First-principles data

Crystal	Space group	System	Method	Result
NiRuWTi	F-43m	-	rSCAN	volume 13.9 Å³/atom
Ru3Sc2Si	P63/mmc	-	r2SCAN	density 7.36 g/cm³; cohesive energy 5.89 eV/atom; states at Fermi level 0.654 per eV per atom
BeLi2S2	P-4m2	-	PBE	bulk modulus 61 GPa
Cd2SSe	P3m1	pressurized to 1.5 GPa	HSE06@PBE	theoretical smallest direct gap 1.670 eV